DFT results

When pyrochlore Dy2O7Sn2 is calculated with HSE06 hybrid DFT, the κ_ph(300 K) along a from HSE06 Boltzmann transport calculations is 2.33 W/mK, the lattice thermal conductivity along the b axis at room temperature from the Boltzmann transport equation with HSE06 is 2.33 W/mK, the lattice thermal conductivity along the c axis at room temperature (BTE, HSE06) is 2.33 W/mK, the thermal-conductivity-weighted median phonon mean free path at room temperature from HSE06 BTE calculations is 15.8 nm, the direction-averaged LTC in the isotopically pure limit at room temperature (phonon BTE at the HSE06 level) is 2.34 W/mK and the proportion of heat-carrying phonon scattering due to 4-phonon interactions at room temperature (Peierls-Boltzmann equation, HSE06 hybrid functional) is 26.3 %.
We ran HSE06 hybrid DFT on rhombohedral AsCdInS (R3m) and found that its κ_ph(300 K) along a from HSE06 Boltzmann transport calculations is 14.61 W/mK, its lattice thermal conductivity along the b axis at room temperature from the Boltzmann transport equation with HSE06 is 14.61 W/mK, its lattice thermal conductivity along the c axis at room temperature (BTE, HSE06) is 14.92 W/mK, its thermal-conductivity-weighted median phonon mean free path at room temperature from HSE06 BTE calculations is 241.7 nm, its direction-averaged LTC in the isotopically pure limit at room temperature (phonon BTE at the HSE06 level) is 14.96 W/mK and its proportion of heat-carrying phonon scattering due to 4-phonon interactions at room temperature (Peierls-Boltzmann equation, HSE06 hybrid functional) is 20.8 %.